Simulation summary

When Zr₃Cd [P4/mmm, No. 123] is calculated with r²SCAN, the total spin moment is 0.00 μB per formula unit.